Computed values

compound; space group; method; result
Mo2O2I7Cl; No. 1; rev-vdW-DF2; "unit-cell volume (12 atoms) 352.1 Å³; volume per atom 29.34 Å³"
Ba2CaZr3O9; No. 164; r²SCAN; "unit cell volume 218.3 Å³; number of formula units Z 1"
ZrNbTa2SiGe; No. 44; r²SCAN; "cell volume V 423.4 Å³; number of formula units Z 4"
Lu3MgCo2; P4/mmm; r²SCAN; unit cell volume (6 atoms) 123.1 Å³